[r2SCAN+U] Fe3Mn2NiO24P6 (P1): Pugh's ductility index (B/G) = 2.49, longitudinal sound velocity = 7.09 km s⁻¹, S-wave velocity V_S = 3.63 km s⁻¹, v_m = 4.06 km s⁻¹, Θ_D = 531 K, minimum phonon thermal conductivity = 1.5 W/m·K
[r2SCAN+rVV10] Ag2BaBiP (P4/nmm) (remark: metallic, and in good metals electrons carry most of the heat): Pugh's ductility index (B/G) = 2.42, longitudinal sound velocity = 3.51 km s⁻¹, S-wave velocity V_S = 1.81 km s⁻¹, v_m = 2.03 km s⁻¹, Θ_D = 207 K, minimum phonon thermal conductivity = 0.47 W/m·K